First-principles data

| formula | space group | functional | result |
|---|---|---|---|
| Sm2Mn12P7 | P-6 | r2SCAN meta-GGA | energy above hull 0.0 meV/atom; states at Fermi level 0.51 per eV per atom; unenhanced Sommerfeld coefficient 25.2 mJ/(mol K²); density 6.44 g/cm³; net moment without 4f moments 0.00 μB per formula unit |
| La2Co3RhAs4 | P-4m2, #115 | r2SCAN meta-GGA | energy above hull 72 meV/atom; cohesive energy 4.73 eV/atom; states at Fermi level 0.44 per eV per atom; unenhanced Sommerfeld coefficient 10.5 mJ/(mol K²); density 8.30 g/cm³ |
| Ag5Se2S | Imm2, #44 | r2SCAN meta-GGA | energy above hull 58 meV/atom; cohesive energy 2.86 eV/atom; states at Fermi level 0.49 per eV per atom; unenhanced Sommerfeld coefficient 9.28 mJ/(mol K²); density 6.91 g/cm³ |
| La2Ru3Zn | R-3m, #166 | r2SCAN meta-GGA | energy above hull 44 meV/atom; cohesive energy 4.94 eV/atom; states at Fermi level 0.53 per eV per atom; unenhanced Sommerfeld coefficient 7.50 mJ/(mol K²); density 9.43 g/cm³ |